Calculated properties

NpNd3Tl3S8 (R-3m)
functional: r2SCAN+rVV10
sizes of spin moments without 4f moments (with spin-orbit coupling, Np): 2.81 μB